Formula & Space group & Functional & Volume-normalized absorption cross section of a small nanosphere in water (400–700 nm) [μm²/μm³] & Volume-normalized absorption cross section of a small nanosphere in water (700–1350 nm) [μm²/μm³] \\
\hline
trigonal Mo3ReBe8 & P3m1, no. 156 & r2SCAN & 10 & 3.9 \\
orthorhombic Ag3Te2 & Ibam, no. 72 & r2SCAN & 8.4 & 15 \\
monoclinic Rb3SnSb3 & Cm, no. 8 & r2SCAN+rVV10 & 8.7 & 1.6 \\
hexagonal TiRhIr & P6_3/mmc, no. 194 & r2SCAN & 6.2 & 3.4 \\
tetragonal Sr4Au3Bi & I4/mmm, no. 139 & r2SCAN & 29 & 6.7 \\
trigonal La2PdPt3In2 & P3m1, no. 156 & r2SCAN & 22 & 5.8 \\
tetragonal MgVNi2 & P4/mmm, no. 123 & r2SCAN & 10 & 4.8 \\
monoclinic Y4As2PSe & P2/m, no. 10 & r2SCAN & 9.6 & 14 \\